| Crystal | Symmetry | Case | Functional | Remark | Result |
|---|---|---|---|---|---|
| trigonal TlZn2CsSb2 | P-3m1 | - | r²SCAN + spin-orbit coupling | - | SOC-induced valence-band spin splitting 0.00 meV; linear-in-k valence-band spin-splitting parameter 0.00 eV Å; CB spin splitting 0.00 meV; conduction-band spin-splitting coefficient α 0.00 eV Å |
| CdPo | F-43m | temperature: 300 | Boltzmann equation in PET-MAD, on a structure that the potential relaxed and DFT didn't | - | average κL at 300 K (MLIP, BTE) 5.79 W/m·K; lattice thermal conductivity (LTC) along the highest-LTC direction, MLFF-based BTE, 300 K 5.79 W/m·K; lowest principal lattice thermal conductivity (LTC) at 300 K from a phonon BTE calculation with a machine learning potential (MLP) 5.79 W/m·K; κL,max/κL,min at 300 K (MLIP, BTE) 1.00; average lattice thermal conductivity without isotope scattering at 300 K from the Boltzmann transport equation with a machine-learned interatomic potential 5.83 W/m·K; average phonon linewidth-to-frequency ratio at 300 K from the Boltzmann transport equation with a machine-learned interatomic potential 2.01 % |
| monoclinic InAsTe3 | P21/m | - | r²SCAN+rVV10 | - | mean atoms-in-molecules (AIM) basin volume for In 19.7 Å³; mean atoms-in-molecules (AIM) basin volume for As 21.1 Å³; mean atoms-in-molecules (AIM) basin volume for Te 36.5 Å³ |
| tetragonal Cu3Sr2As4 | P-4m2 | - | DFT-r2SCAN | - | unscreened Drude ħω_p 2.90 eV; minimum unscreened ħω_p over polarizations 2.38 eV; ħω of the lowest plasmon 14.81 eV; solar-weighted absorptance of an optically thick sample 58 %; fraction of daylight transmitted by a 10-nm-thick film 37 %; energy width ΔE of the hyperbolic window 0.00 eV |
| brownmillerite GaMnSr2O5 | - | - | r²SCAN+U | - | average Sr Bader charge 1.61 e; average Mn Bader charge 1.81 e; average Ga Bader charge 1.85 e; average O Bader charge -1.37 e |
| rhombohedral MnHf4P6O24 | R-3 | - | r²SCAN+U | without LO-TO splitting | top zone-centre optical mode 1260 cm-1 |
| Li4CoPoO6 | C2 | - | r²SCAN+U | - | average electron effective mass 0.81 m₀ |
| orthorhombic Zn2VTi3 | Cmmm | - | DFT-r2SCAN | - | worst-axis resistivity scaling figure of merit ρ0 × λ 71.2 ×10⁻¹⁶ Ω m² |
| orthorhombic Cu3Ca2O5 | Immm | - | DFT-HSE06 | - | calculated band-gap energy 2.59 eV |
| MgI2(0001) (P-3m1)/SrZn2As2(0001) (P-3m1) stack | - | - | r²SCAN+rVV10 | - | work of separation 0.302 J m⁻²; shortest nearest-neighbor distance across the interface 3.17 angstrom; dipole-induced potential shift at the interface -0.996 eV |
| orthorhombic V2Ca3SrO8 | Amm2 | - | DFT-HSE06 | - | maximum site-projected spin moment 1.046 Bohr magnetons |
| orthorhombic NbMgSc2 | Cmmm | - | DFT-r2SCAN | - | bulk modulus B0 65 GPa |